Ca2Ag4Zn3In (P-4m2)
functional: r²SCAN
E_above_hull: 68 meV atom⁻¹
cohesive energy Ec: 2.46 eV per atom
density of states at the Fermi level: 0.43 per eV per atom
bare Sommerfeld coefficient: 10.1 mJ/(mol K²)
D_calc: 6.50 g/cm³

Ti2Mn4Ga3C3 (C2/c)
functional: r²SCAN
E_above_hull: 78 meV atom⁻¹
cohesive energy Ec: 4.86 eV per atom
density of states at the Fermi level: 0.44 per eV per atom
bare Sommerfeld coefficient: 12.5 mJ/(mol K²)
D_calc: 6.45 g/cm³

NbV2Al (P4/mmm)
functional: r²SCAN
E_above_hull: 136 meV atom⁻¹
cohesive energy Ec: 5.04 eV per atom
density of states at the Fermi level: 0.48 per eV per atom
bare Sommerfeld coefficient: 4.52 mJ/(mol K²)
D_calc: 5.88 g/cm³

Zr3PN (Cmcm)
functional: r²SCAN
E_above_hull: 0.0 meV atom⁻¹
cohesive energy Ec: 6.60 eV per atom
density of states at the Fermi level: 0.33 per eV per atom
bare Sommerfeld coefficient: 3.95 mJ/(mol K²)
D_calc: 6.59 g/cm³

MnRhAl2 (P4/mmm)
functional: r²SCAN
E_above_hull: 68 meV atom⁻¹
cohesive energy Ec: 4.64 eV per atom
density of states at the Fermi level: 0.36 per eV per atom
bare Sommerfeld coefficient: 3.40 mJ/(mol K²)
D_calc: 6.50 g/cm³

CuNi3Se4 (P-4m2)
functional: r²SCAN
E_above_hull: 93 meV atom⁻¹
cohesive energy Ec: 3.72 eV per atom
density of states at the Fermi level: 0.82 per eV per atom
bare Sommerfeld coefficient: 15.52 mJ/(mol K²)
D_calc: 6.05 g/cm³

Pd8GaTe2 (C2/m)
functional: r²SCAN
E_above_hull: 20 meV atom⁻¹
cohesive energy Ec: 4.01 eV per atom
density of states at the Fermi level: 0.37 per eV per atom
bare Sommerfeld coefficient: 9.7 mJ/(mol K²)
D_calc: 10.67 g/cm³
spin-orbit-corrected formation energy per atom: -0.349 eV per atom

Ca2Pd3Sn2 (C2/m)
functional: r²SCAN
E_above_hull: 77 meV atom⁻¹
cohesive energy Ec: 4.01 eV per atom
density of states at the Fermi level: 0.36 per eV per atom
bare Sommerfeld coefficient: 6.02 mJ/(mol K²)
D_calc: 6.90 g/cm³
spin-orbit-corrected formation energy per atom: -0.718 eV per atom

Rh5PdAl6 (Immm)
functional: r²SCAN
E_above_hull: 32 meV atom⁻¹
cohesive energy Ec: 5.50 eV per atom
density of states at the Fermi level: 0.46 per eV per atom
bare Sommerfeld coefficient: 13.1 mJ/(mol K²)
D_calc: 8.09 g/cm³

Ni13Pd2 (P-1)
functional: r²SCAN
E_above_hull: 108 meV atom⁻¹
cohesive energy Ec: 4.48 eV per atom
density of states at the Fermi level: 1.16 per eV per atom
bare Sommerfeld coefficient: 41.1 mJ/(mol K²)
D_calc: 9.52 g/cm³

EuTl3 (P63/mmc)
functional: r²SCAN
E_above_hull: 8 meV atom⁻¹
cohesive energy Ec: 2.44 eV per atom
density of states at the Fermi level: 0.68 per eV per atom
bare Sommerfeld coefficient: 6.40 mJ/(mol K²)
D_calc: 11.07 g/cm³
spin-orbit-corrected formation energy per atom: -0.377 eV per atom

MnTiTe4 (C2/m)
functional: r2SCAN+rVV10
E_above_hull: 26 meV atom⁻¹
cohesive energy Ec: 3.66 eV per atom
density of states at the Fermi level: 0.40 per eV per atom
bare Sommerfeld coefficient: 5.64 mJ/(mol K²)
D_calc: 6.28 g/cm³
spin-orbit-corrected formation energy per atom: -0.596 eV per atom

Hf3Ni4As4 (Pm)
functional: r²SCAN
E_above_hull: 6 meV atom⁻¹
cohesive energy Ec: 5.26 eV per atom
density of states at the Fermi level: 0.14 per eV per atom
bare Sommerfeld coefficient: 3.6 mJ/(mol K²)
D_calc: 10.23 g/cm³
spin-orbit-corrected formation energy per atom: -0.786 eV per atom

Rh2Sn3 (P63/mmc)
functional: r²SCAN
E_above_hull: 44 meV atom⁻¹
cohesive energy Ec: 4.53 eV per atom
density of states at the Fermi level: 0.33 per eV per atom
bare Sommerfeld coefficient: 3.85 mJ/(mol K²)
D_calc: 9.14 g/cm³
spin-orbit-corrected formation energy per atom: -0.395 eV per atom

ScZr8 (I4/mmm)
functional: r²SCAN
E_above_hull: 88 meV atom⁻¹
cohesive energy Ec: 5.44 eV per atom
density of states at the Fermi level: 1.49 per eV per atom
bare Sommerfeld coefficient: 31.68 mJ/(mol K²)
D_calc: 6.12 g/cm³

La4SnTe2Se (P2/m)
functional: r2SCAN+rVV10
E_above_hull: 18 meV atom⁻¹
cohesive energy Ec: 5.27 eV per atom
density of states at the Fermi level: 0.45 per eV per atom
bare Sommerfeld coefficient: 8.48 mJ/(mol K²)
D_calc: 6.36 g/cm³
spin-orbit-corrected formation energy per atom: -1.754 eV per atom

Sr3RhAu2 (Pnma)
functional: r²SCAN
E_above_hull: 18 meV atom⁻¹
cohesive energy Ec: 3.56 eV per atom
density of states at the Fermi level: 0.61 per eV per atom
bare Sommerfeld coefficient: 8.70 mJ/(mol K²)
D_calc: 7.31 g/cm³
spin-orbit-corrected formation energy per atom: -0.620 eV per atom

PtAg4 (R-3m)
functional: r²SCAN
E_above_hull: 7 meV atom⁻¹
cohesive energy Ec: 3.46 eV per atom
density of states at the Fermi level: 0.31 per eV per atom
bare Sommerfeld coefficient: 3.65 mJ/(mol K²)
D_calc: 12.49 g/cm³
spin-orbit-corrected formation energy per atom: -0.024 eV per atom

brownmillerite-type Ca2Co2O5 (Pbcm)
functional: r2SCAN+U
E_above_hull: 70 meV atom⁻¹
density of states at the Fermi level: 0.09 per eV per atom
bare Sommerfeld coefficient: 1.89 mJ/(mol K²)
D_calc: 4.32 g/cm³

Sr2Zn3AlSi4 (P-4m2)
functional: r²SCAN
E_above_hull: 48 meV atom⁻¹
cohesive energy Ec: 3.34 eV per atom
density of states at the Fermi level: 0.16 per eV per atom
bare Sommerfeld coefficient: 3.7 mJ/(mol K²)
D_calc: 4.37 g/cm³

Fe3NiN (Cmcm)
functional: r²SCAN
E_above_hull: 89 meV atom⁻¹
cohesive energy Ec: 4.71 eV per atom
density of states at the Fermi level: 0.48 per eV per atom
bare Sommerfeld coefficient: 5.60 mJ/(mol K²)
D_calc: 7.64 g/cm³

RbAg2TcCl8 (P-1)
functional: r2SCAN+rVV10
E_above_hull: 51 meV atom⁻¹
cohesive energy Ec: 3.12 eV per atom
density of states at the Fermi level: 0.11 per eV per atom
bare Sommerfeld coefficient: 3.1 mJ/(mol K²)
D_calc: 3.79 g/cm³

LaTcSiN (P4/nmm)
functional: r²SCAN
E_above_hull: 0.0 meV atom⁻¹
cohesive energy Ec: 5.98 eV per atom
density of states at the Fermi level: 0.38 per eV per atom
bare Sommerfeld coefficient: 3.64 mJ/(mol K²)
D_calc: 6.92 g/cm³

Ti6Co7Ga16 (I4/mmm)
functional: r²SCAN
E_above_hull: 67 meV atom⁻¹
cohesive energy Ec: 4.02 eV per atom
density of states at the Fermi level: 0.50 per eV per atom
bare Sommerfeld coefficient: 33.9 mJ/(mol K²)
D_calc: 7.52 g/cm³